Y8Sn3AsTe4 [R-3m]
functional: r²SCAN+rVV10
Y 4d PDOS at EF (states/eV/Y atom): 0.30
Sn 5s PDOS at EF (states/eV/Sn atom): 0.001
Sn 5p PDOS at EF (states/eV/Sn atom): 0.14
As 4s PDOS at EF (states/eV/As atom): 0.001
As 4p PDOS at EF (states/eV/As atom): 0.036
Te 5s PDOS at EF (states/eV/Te atom): 0.001

TlBa2Cu2AmO7 [Pmm2]
functional: r²SCAN+U
O 2p PDOS at EF (states/eV/O atom): 0.030